First-principles data

Compound; Symmetry; System; Functional; Remark; Result; lab value
cinnabar-type mercury(II) telluride; -; shear strain of +2.4% between the [11-20] and [0001] directions; PBEsol; -; lowest q = 0 optical phonon frequency ν_opt (minus sign if imaginary) 21.68 cm⁻¹; -
trigonal SrPbCu2O2Te2; P3m1; -; r2SCAN+rVV10; -; lowest q = 0 optical phonon frequency ν_opt (minus sign if imaginary) 32.40 cm⁻¹; -
tetragonal Ta4AlW5; P4/mmm; (001) in-plane biaxial strain of -1%; SevenNet-0 (machine-learned potential); -; lowest q = 0 optical phonon frequency ν_opt (minus sign if imaginary) 41.16 cm⁻¹; -
Au2CuAl; Cmmm; -; PBEsol; doubtful: it relaxed to a cell whose proportions differ from the given one's by over 8%; lowest q = 0 optical phonon frequency ν_opt (minus sign if imaginary) 53.28 cm⁻¹; -
orthorhombic InAl2B2N5; Imm2; +1.5% [001] uniaxial strain; MACE-MPA-0+D3(BJ) (machine-learned potential); -; lowest q = 0 optical phonon frequency ν_opt (minus sign if imaginary) 118.4 cm⁻¹; -
orthorhombic InGaS2Se; Cmc21; -2.25% [010] uniaxial strain; rVV10; -; lowest q = 0 optical phonon frequency ν_opt (minus sign if imaginary) 38.81 cm⁻¹; -
orthorhombic Cu2CdSiS4; Pmn21; +0.75% [010] uniaxial strain; PBEsol; -; lowest q = 0 optical phonon frequency ν_opt (minus sign if imaginary) 50.11 cm⁻¹; -
tetragonal CaCu4Zn2; I4/mmm; -; PBEsol; -; "lowest q = 0 optical phonon frequency ν_opt (minus sign if imaginary) 97.76 cm⁻¹; ρab (phonon-limited, 300 K) 10.47 uOhm cm; c-axis ρe-ph at room temperature 11.13 uOhm cm; EPC constant λ 0.310; mean free path le of conduction electrons at room temperature 11.60 nm"; -
cubic BaAlF6; Fm-3m; -; HSE06; -; lowest q = 0 optical phonon frequency ν_opt (minus sign if imaginary) 18.90 cm⁻¹; -
Li2TaBiO6; R3; +1.5% biaxial strain in the (0001) plane; PBEsol; -; "lowest q = 0 optical phonon frequency ν_opt (minus sign if imaginary) 150.8 cm⁻¹; average high-frequency dielectric constant 6.184; direction-averaged n(0) 2.487; Δn (ne − no) 0.096"; -
LiNbO3-type lithium metatantalate; -; -1.5% [0001] uniaxial strain; r2SCAN; -; "lowest q = 0 optical phonon frequency ν_opt (minus sign if imaginary) 143.9 cm⁻¹; mean phonon thermal conductivity κph at a temperature of 300 K 7.144 W/mK; lattice thermal conductivity κ⊥ (normal to c) at room temperature 6.291 W/mK; average lattice thermal conductivity of the isotopically pure crystal at room temperature 7.160 W/mK"; unstrained LiTaO3 (R3c): thermal conductivity = 4.2 W/(m K) (single crystal)
trigonal In3Bi2; P-3m1; -; HSE03; -; lowest q = 0 optical phonon frequency ν_opt (minus sign if imaginary) 37.39 cm⁻¹; -
tetragonal YRh2PtB; P4/mmm; -; HSE06; -; lowest q = 0 optical phonon frequency ν_opt (minus sign if imaginary) 92.79 cm⁻¹; -
monoclinic Ag2Te2Se; C2/m; -; r2SCAN; -; lowest q = 0 optical phonon frequency ν_opt (minus sign if imaginary) 42.50 cm⁻¹; -
tetragonal CoAlGe; P4/nmm; -; PET-OMat-S (machine-learned potential); -; lowest q = 0 optical phonon frequency ν_opt (minus sign if imaginary) 134.2 cm⁻¹; -
Ca2PCl; R-3m; -; optB88-vdW; -; lowest q = 0 optical phonon frequency ν_opt (minus sign if imaginary) 98.99 cm⁻¹; -